Calculated properties

Task: estimate the r2SCAN+rVV10 result for orthorhombic MgZn2TeSe2 (Cmc21).
Answer: volume of the unit cell 613.7 Å³, number of atoms in the cell 24 and volume per atom 25.57 Å³

Q: What does GGA-PBEsol give for hexagonal Co (P6/mmm)?
A: The cell volume is 31.67 Å³, the number of atoms in the cell is 3 and the volume per atom is 10.56 Å³.

Q: What does WC give for rhombohedral CsYSTe (R3m)?
A: The cell volume (hexagonal axes, 12 atoms) is 389.7 Å³.

Task: estimate the PET-OMat-S (machine-learned potential) result for FeCuSi2 (Pmn21) (remark: doubtful: it relaxed to a cell whose proportions differ from the given one's by over 8%).
Answer: unit cell volume (Z = 2) 98.84 Å³